Computed values

| compound | space group | case | theory | surface energy σ [J m-2] |
|---|---|---|---|---|
| Pb6S5 | C2/m | (010) surface, ending in half a plane of Pb2S over Pb2S and S | r²SCAN+rVV10 | 0.37 |